Computed values

Task: estimate the PET-OMat-S+D3(BJ) (machine-learned potential) result for MoLaMgRbO6 in F-43m.
Answer: unit cell volume 502.9 Å³ and number of atoms in the cell 40

Q: What does r2SCANh give for Cd15Mg8SrS24 in P1?
A: The unit cell volume (48 atoms) is 1186 Å³ and the volume per atom is 24.70 Å³.

Q: What does PET-OMat-S+D3(BJ) (machine-learned potential) give for Li7TaO6 in R3?
A: The unit cell volume (hexagonal axes) is 379.2 Å³ and the number of formula units Z is 3.

Q: What does r²SCAN give for InTcHo2 in Fm-3m?
A: The unit cell volume is 360.3 Å³ and the number of formula units Z is 4.